Simulation summary

TaSSe (space group P-6m2) was studied in PBE+D3(BJ), where its unit cell volume equals 120.8 Å³ and its number of formula units Z equals 2.